DFT results

Pd5RhZr2 (Pbam) was studied in DFT-r2SCAN, where its mean interband ε2 from 800 to 2500 nm equals 7.2.

Ti2MnBa3O9 (P63mc) was studied in r²SCAN+U, where its field gradient Vzz (Mn) equals -1.15 ×10²¹ V/m², its field gradient's asymmetry (Mn) equals 0.01, its quadrupole coupling size (Mn) equals 9.17 MHz and its highest NQR line (Mn) equals 2.75 MHz.

Within DFT-r2SCAN, Zn8IrMg3 (R3m) is found to have a colour CIELAB (L*) of 85, a colour CIELAB (a*) of 0.00, a colour CIELAB (b*) of 2 and a colour CIELAB (C*) of 2.

ScCuAgF6 (C2/c) was studied in DFT-r2SCAN, where its energy above hull equals 60 meV/atom, its cohesive energy equals 4.49 eV/atom and its density equals 4.24 g/cm³.

Within DFT-r2SCAN, PuHS (P-6m2) is found to have a site moments (Pu) of 4.20 μB and a site moments (S) of -0.07 μB.

Within DFT-r2SCAN, Ga4MgS7 (Pmn21) is found to have a volume of 23.8 Å³ per atom.

Within r²SCAN with spin–orbit coupling, Ga2Rh2Sr (Fddd) (remark: The undoped crystal's own electrons and holes change the coefficient by 10 μV/K or more up to 10¹⁹ per cm³ at 300 K, up to 10²⁰ at 600 K and up to 10²¹ at 900 K, and the second set's often at heavier doping and lower temperature too. Those values, of which some even have their sign reversed, hang on the gap, and on giving electrons and holes the same relaxation time. HSE06 gives these bands a gap of 0.05 eV) is found to have a undoped conductivity over relaxation time (a, 300 K) of 0.99 ×10¹⁸ per Ω m s, a undoped conductivity over relaxation time (a, 600 K) of 7.1 ×10¹⁸ per Ω m s, a undoped conductivity over relaxation time (a, 900 K) of 18 ×10¹⁸ per Ω m s, a undoped conductivity over relaxation time (b, 300 K) of 2.4 ×10¹⁸ per Ω m s, a undoped conductivity over relaxation time (b, 600 K) of 8.7 ×10¹⁸ per Ω m s and a undoped conductivity over relaxation time (b, 900 K) of 19 ×10¹⁸ per Ω m s.

Within r²SCAN+U, Ni2Ag2F7 (Fd-3m) is found to have a bulk modulus of 104 GPa.

Within DFT-r2SCAN, Al3Au2Si5 (P3) is found to have a volume of 19.3 Å³ per atom.

Within DFT-HSE06, GaOsZr (P-62m) is found to have a volume of 16.3 Å³ per atom.

Within r²SCAN with spin–orbit coupling, electrons in BeCN2 (I-4m2) is found to have a highest power factor over relaxation time (300 K) of 12 ×10¹⁰ W/(m K² s), a highest power factor over relaxation time (600 K) of 45 ×10¹⁰ W/(m K² s) and a highest power factor over relaxation time (900 K) of 91 ×10¹⁰ W/(m K² s).

Zn2AuRh (P4/mmm) was studied in DFT-r2SCAN, where its interband ε2 (3 eV) equals 14 and its interband ε2 (5 eV) equals 6.5.

RhGeO4 (I41md) was studied in DFT-r2SCAN, where its mean spins with what they induce (Rh) equals 0.99 μB.

The (001) surface of C12H6Li2O4 (P21/c) (terminated by H over O, from the bulk band edges) was studied in r²SCAN+rVV10, where its surface electron affinity equals 3.25 eV.

Sn2CeRbBr8 (P-1) was studied in r²SCAN+U, where its sizes of spin moments (with spin-orbit coupling, Ce) equals 1.00 μB and its net spin moment (with spin-orbit coupling) equals 0.99 μB per formula unit.

C20H12FeN8Pt (P-1) was studied in r²SCAN with spin–orbit coupling, where its undoped conductivity over relaxation time (900 K) equals 0.00036 ×10¹⁸ per Ω m s.